Calculated properties

Calculations on the Pm-3m LaCd (111)/P63/mmc InSe (0001) contact with r2SCAN+rVV10 with HSE06 band edges (remark: this method failed a lab check: a barrier's change between two metals on one substrate) yield an n-type Schottky barrier of 0.838 eV and a p-type Schottky barrier of 0.284 eV.

Calculations on chalcopyrite BeGeN2 with DFT-r2SCAN yield a formation energy per atom of -0.76 eV atom⁻¹.

With r2SCAN+rVV10, we obtain for the Ba4AuGa (1 0 1) surface in P4/mmm (terminated by a half layer of AuGa, with 2 Ba beneath) a surface energy of 0.62 J/m².

With DFT-r2SCAN, we obtain for Y4GeBiSe2 in Imma (under 0.5 GPa pressure) an electronic DOS in a window of about ±0.4 eV centered on the Fermi energy of 0.268 states/eV per atom.

Calculations on Rb2NpSi3O9 in P63/m with r2SCAN shifted to the HSE06 gap yield an ordinary refractive index at 589 nm of 1.62 and a refractive index nc at 589 nm of 1.64.

With HSE06 with spin–orbit coupling, we obtain for electron transport in montroydite (HgO) a 300 K Seebeck coefficient when doped to 1e+18 carriers per cubic centimeter of -577 μV K⁻¹, a 300 K Seebeck coefficient when doped to 1e+19 carriers per cubic centimeter of -379 μV K⁻¹, a 300 K Seebeck coefficient when doped to 1e+20 carriers per cubic centimeter of -182 μV K⁻¹ and a 300 K Seebeck coefficient when doped to 1e+21 carriers per cubic centimeter of -34 μV K⁻¹.

Calculations on Na2AcNpO6 in P21/c with r2SCAN shifted to the HSE06 gap yield a refractive index in the long-wavelength limit of 2.01, an electronic contribution to the dielectric constant of 4.05, a refractive index n (λ = 589 nm) of 2.08, a birefringence in the long-wavelength limit of 0.014, a birefringence (λ = 589 nm) of 0.014 and a νd of 19.

With DFT-HSE06, we obtain for Rb2S3 in Cmc21 an electronic contribution to the dielectric constant of 3.48, a refractive index of 1.86, a linear birefringence of 0.274, a sub-gap reflectivity R of 0.091 and an electronic polarisability of 15.9 Å³ per formula unit.

With r2SCAN+D3(BJ), we obtain for Lu2PbI2 in R-3m (-1.5% (0001) biaxial strain) a lowest ω_opt(Γ) (< 0 if imaginary) of 56.37 1/cm.

Calculations on Mg6PdAg5 in P2/m with DFT-r2SCAN yield a real part of the dielectric function at 633 nm of -11 and an imaginary part of the relative permittivity at 633 nm of 11.

With DFT-r2SCAN, we obtain for ordered In0.2Ga0.8As0.4Sb0.6 in R3m (-0.75% uniaxial deformation along [0001]) an average volume per atom of 27.4 Å3/atom.

Calculations on Ta6CoC3S6 in C2/m with DFT-PBEsol yield an a-axis length of 5.653 Å, a lattice constant b of 9.795 Å, a c of 8.455 Å, a density ρ of 9.990 g/cm^3, a nearest-neighbor distance averaged over all atoms of 2.248 Å and an angle between the a and c axes of the conventional cell of 102.9 deg.